Calculated properties

Compound & Symmetry & Method & Remark & Result \\
\hline
magnetite (iron(II,III) oxide) & Fd-3m & PET-OMat-S (machine-learned potential) & not the ground state & unit cell volume (56 atoms) 639.9 Å³ \\
AlTaWO7 & P21 & r2SCAN+rVV10 & - & unit cell volume 869.6 Å³; number of atoms in the cell 80 \\